DFT results

AlGaSb2 in No. 122 by HSE06 => theoretical Eg (direct) 1.58 eV
NbNa2CsO4 in No. 121 by r²SCAN => hull distance 44 meV per atom, cohesive energy per atom 4.95 eV per atom, theoretical density 3.89 g/cm3
Sc5AgAl4 in P4/mmm by r²SCAN => electric field gradient Vzz at Ag -1.18 ×10²¹ V/m², Ag-site field-gradient asymmetry parameter 0.00
TaTiO4 in No. 109 by r2SCAN+U => rms displacement of Ti along c at 298 K 0.061 Å, rms displacement of Ti perpendicular to c at 298 K 0.067 Å, rms displacement of Ta along c at 298 K 0.060 Å, rms displacement of Ta perpendicular to c at 298 K 0.064 Å, rms displacement of O along c at 298 K 0.069 Å, rms displacement of O perpendicular to c at 298 K 0.076 Å
IrMoTiZr in No. 216 by r²SCAN => stiffness matrix element C11 354 GPa, stiffness matrix element C12 124 GPa, stiffness matrix element C44 68.6 GPa
UNaO3 in No. 62 by r2SCAN+U => shear modulus of elasticity 58.3 GPa, negative ratio of transverse to axial strain 0.24, theoretical density 7.27 g/cm3, hydrostatic bulk modulus 91.8 GPa, universal elastic anisotropy (AU) 0.53, bulk/shear modulus ratio 1.58 [expt.: density = 7.2 g/cm³ (orthorhombic CaTiO3 type, X-ray density, X-ray powder diffraction)]
Zn2YCaGe2 in No. 164 by PET-OMat-S (machine-learned potential) => lowest ω_opt(Γ) (< 0 if imaginary) 57.49 cm^-1
Zr7N9 in No. 12 by r²SCAN => K0 239 GPa